DFT results

We ran r²SCAN on Mn2NiAuSb2 (P3m1) (remark: the magnetic order is undecided) and found that its magnetic moment is 0.00 μB per formula unit.
When Sr2PdBe (R3m) is calculated with r2SCAN+rVV10, the net magnetisation is 0.00 μB per formula unit.
When YNiF6 (P42/mcm) is calculated with r²SCAN (remark: another spin order may be lower), the magnetic moment is 3.00 μB/formula unit.
We ran r2SCAN+rVV10 on RhSiSe3Cl (R-3) and found that its total spin moment is 0.00 μB/formula unit.
When EuMnSb2 (I4/mmm) is calculated with PBE (remark: not the ground state), the net moment per formula unit is 10.5 μB.
When Ba4Ti6CO13 (I4/mmm) is calculated with r²SCAN, the total magnetic moment is 0.00 μB per formula unit.
We ran r2SCAN+rVV10 on Na2NiF4 (I4/mmm) and found that its magnetic moment is 0.00 μB/formula unit.
When Sc4Ta2C5 (P-3m1) is calculated with r²SCAN (remark: the magnetic order is undecided), the magnetic moment per formula unit is 0.38 μB.